| Formula | Space group | Functional | Remark | Result |
|---|---|---|---|---|
| Zr2N2Se | P63/mmc | r2SCAN with spin–orbit coupling | The undoped crystal's own electrons and holes change the coefficient by 10 μV/K or more up to 10¹⁸ per cm³ at 600 K and up to 10¹⁹ at 900 K, and the second set's often at heavier doping and lower temperature too. Those values hang on the gap, and on giving electrons and holes the same relaxation time. r2SCAN usually makes a gap too narrow | σ_aa/τ at zero doping and T = 300 K 4.6e-06 ×10¹⁸ per Ω m s; σ_aa/τ at zero doping and T = 600 K 0.0085 ×10¹⁸ per Ω m s; σ_aa/τ at zero doping and T = 900 K 0.14 ×10¹⁸ per Ω m s; intrinsic electrical conductivity in the c direction divided by the relaxation time at 300 K 4e-06 ×10¹⁸ per Ω m s; intrinsic electrical conductivity in the c direction divided by the relaxation time at 600 K 0.0059 ×10¹⁸ per Ω m s; intrinsic electrical conductivity in the c direction divided by the relaxation time at 900 K 0.079 ×10¹⁸ per Ω m s |
| Cu2SiS3 | Cmc21 | r2SCAN with spin–orbit coupling | - | σ/τ at zero doping and T = 900 K 0.00088 ×10¹⁸ per Ω m s |
| RbMo3Se3 | P6_3/m | r2SCAN with spin–orbit coupling | The undoped crystal's own electrons and holes change the coefficient by 10 μV/K or more up to 10²⁰ per cm³ at 300 K, up to 10²⁰ at 600 K and up to 10²⁰ at 900 K, and the second set's often at heavier doping and lower temperature too. Those values, of which some even have their sign reversed, hang on the gap, and on giving electrons and holes the same relaxation time. r2SCAN can close a real gap. HSE06 gives these bands no gap | σ/τ at zero doping and T = 300 K 54 ×10¹⁸ per Ω m s; σ/τ at zero doping and T = 600 K 64 ×10¹⁸ per Ω m s; σ/τ at zero doping and T = 900 K 65 ×10¹⁸ per Ω m s |
| Hf3Ir5B2 | P4/mbm | r2SCAN with spin–orbit coupling | The undoped crystal's own electrons and holes change the coefficient by 10 μV/K or more up to 10²¹ per cm³ at 300 K, up to 10²¹ at 600 K and up to 10²¹ at 900 K, and the second set's often at heavier doping and lower temperature too. Those values, of which some even have their sign reversed, hang on the overlap, and on giving electrons and holes the same relaxation time. r2SCAN can close a real gap. HSE06 gives these bands no gap | σ_aa/τ at zero doping and T = 300 K 16 ×10¹⁸ per Ω m s; σ_aa/τ at zero doping and T = 600 K 17 ×10¹⁸ per Ω m s; σ_aa/τ at zero doping and T = 900 K 19 ×10¹⁸ per Ω m s; intrinsic electrical conductivity in the c direction divided by the relaxation time at 300 K 1400 ×10¹⁸ per Ω m s; intrinsic electrical conductivity in the c direction divided by the relaxation time at 600 K 1400 ×10¹⁸ per Ω m s; intrinsic electrical conductivity in the c direction divided by the relaxation time at 900 K 1400 ×10¹⁸ per Ω m s |
| LaInS3 | Pnma | HSE06 with spin–orbit coupling | - | σ/τ at zero doping and T = 900 K 0.00018 ×10¹⁸ per Ω m s |
| AuTe2Cl | Cmcm | r2SCAN with spin–orbit coupling | The undoped crystal's own electrons and holes change the coefficient by 10 μV/K or more up to 10²⁰ per cm³ at 300 K, up to 10²⁰ at 600 K and up to 10²⁰ at 900 K, and the second set's often at heavier doping and lower temperature too. Those values, of which some even have their sign reversed, hang on the overlap, and on giving electrons and holes the same relaxation time. r2SCAN can close a real gap. HSE06 gives these bands no gap | σ_aa/τ at zero doping and T = 300 K 54 ×10¹⁸ per Ω m s; σ_aa/τ at zero doping and T = 600 K 58 ×10¹⁸ per Ω m s; σ_aa/τ at zero doping and T = 900 K 65 ×10¹⁸ per Ω m s; intrinsic σ/τ along b at 300 K 0.88 ×10¹⁸ per Ω m s; intrinsic σ/τ along b at 600 K 1.1 ×10¹⁸ per Ω m s; intrinsic σ/τ along b at 900 K 1.3 ×10¹⁸ per Ω m s |
| BiInSe3 | Cmc2_1 | r2SCAN with spin–orbit coupling | The undoped crystal's own electrons and holes change the coefficient by 10 μV/K or more up to 10¹⁸ per cm³ at 900 K, and the second set's often at heavier doping and lower temperature too. Those values hang on the gap, and on giving electrons and holes the same relaxation time. r2SCAN usually makes a gap too narrow. HSE06 gives these bands a gap of 1.15 eV | σ_aa/τ at zero doping and T = 600 K 0.00063 ×10¹⁸ per Ω m s; σ_aa/τ at zero doping and T = 900 K 0.031 ×10¹⁸ per Ω m s; intrinsic σ/τ along b at 600 K 0.00031 ×10¹⁸ per Ω m s; intrinsic σ/τ along b at 900 K 0.013 ×10¹⁸ per Ω m s; intrinsic electrical conductivity in the c direction divided by the relaxation time at 600 K 0.00031 ×10¹⁸ per Ω m s; intrinsic electrical conductivity in the c direction divided by the relaxation time at 900 K 0.014 ×10¹⁸ per Ω m s |
| MgHgSn2As4 | I-4 | HSE06 with spin–orbit coupling | - | σ/τ at zero doping and T = 300 K 0.00037 ×10¹⁸ per Ω m s; σ/τ at zero doping and T = 600 K 0.056 ×10¹⁸ per Ω m s; σ/τ at zero doping and T = 900 K 0.36 ×10¹⁸ per Ω m s |
| BaAg2GeS4 | I-42m | HSE06 with spin–orbit coupling | - | σ/τ at zero doping and T = 900 K 0.00010 ×10¹⁸ per Ω m s |
| BaAu2Te2 | I4_1/amd | r2SCAN with spin–orbit coupling | - | σ_aa/τ at zero doping and T = 600 K 4e-05 ×10¹⁸ per Ω m s; σ_aa/τ at zero doping and T = 900 K 0.0040 ×10¹⁸ per Ω m s; intrinsic electrical conductivity in the c direction divided by the relaxation time at 600 K 5.7e-05 ×10¹⁸ per Ω m s; intrinsic electrical conductivity in the c direction divided by the relaxation time at 900 K 0.0055 ×10¹⁸ per Ω m s |
| TmCuPb | P6_3mc | HSE06 | - | σ/τ at zero doping and T = 300 K 120 ×10¹⁸ per Ω m s; σ/τ at zero doping and T = 600 K 120 ×10¹⁸ per Ω m s; σ/τ at zero doping and T = 900 K 120 ×10¹⁸ per Ω m s |
| D022 niobium trialuminide | - | r2SCAN with spin–orbit coupling | The undoped crystal's own electrons and holes change the coefficient by 10 μV/K or more up to 10²¹ per cm³ at 300 K, up to 10²¹ at 600 K and up to 10²¹ at 900 K, and the second set's often at heavier doping and lower temperature too. Those values hang on the overlap, and on giving electrons and holes the same relaxation time. HSE06 gives these bands no gap | σ/τ at zero doping and T = 300 K 47 ×10¹⁸ per Ω m s; σ/τ at zero doping and T = 600 K 51 ×10¹⁸ per Ω m s; σ/τ at zero doping and T = 900 K 56 ×10¹⁸ per Ω m s |
| Ba2ZnSb2 | Ibam | r2SCAN with spin–orbit coupling | The undoped crystal's own electrons and holes change the coefficient by 10 μV/K or more up to 10¹⁹ per cm³ at 600 K and up to 10¹⁹ at 900 K, and the second set's often at heavier doping and lower temperature too. Those values hang on the gap, and on giving electrons and holes the same relaxation time. r2SCAN usually makes a gap too narrow. HSE06 gives these bands a gap of 0.58 eV | intrinsic electrical conductivity in the c direction divided by the relaxation time at 300 K 0.00061 ×10¹⁸ per Ω m s; intrinsic electrical conductivity in the c direction divided by the relaxation time at 600 K 0.10 ×10¹⁸ per Ω m s; intrinsic electrical conductivity in the c direction divided by the relaxation time at 900 K 0.81 ×10¹⁸ per Ω m s |
| Ba2LaZn2TaO8 | P4/mmm | HSE06 with spin–orbit coupling | - | σ_aa/τ at zero doping and T = 600 K 5.5e-05 ×10¹⁸ per Ω m s; σ_aa/τ at zero doping and T = 900 K 0.0052 ×10¹⁸ per Ω m s |
| Sr2Sb2O2Se3 | C2/m | HSE06 with spin–orbit coupling | - | relaxation-time-normalized electrical conductivity of the undoped crystal along its most conductive axis at 600 K 0.00018 ×10¹⁸ per Ω m s; relaxation-time-normalized electrical conductivity of the undoped crystal along its most conductive axis at 900 K 0.013 ×10¹⁸ per Ω m s; second-largest eigenvalue of the σ/τ tensor at zero doping and 600 K 0.00015 ×10¹⁸ per Ω m s; second-largest eigenvalue of the σ/τ tensor at zero doping and 900 K 0.012 ×10¹⁸ per Ω m s; electrical conductivity divided by relaxation time (undoped, third-best conducting axis, 600 K) 1.6e-05 ×10¹⁸ per Ω m s; electrical conductivity divided by relaxation time (undoped, third-best conducting axis, 900 K) 0.0012 ×10¹⁸ per Ω m s |
| W3Se2S4 | P3m1 | r2SCAN with spin–orbit coupling | The undoped crystal's own electrons and holes change the coefficient by 10 μV/K or more up to 10¹⁹ per cm³ at 900 K, and the second set's often at heavier doping and lower temperature too. Those values hang on the gap, and on giving electrons and holes the same relaxation time. r2SCAN usually makes a gap too narrow. HSE06 gives these bands a gap of 1.06 eV | σ_aa/τ at zero doping and T = 600 K 0.0043 ×10¹⁸ per Ω m s; σ_aa/τ at zero doping and T = 900 K 0.092 ×10¹⁸ per Ω m s |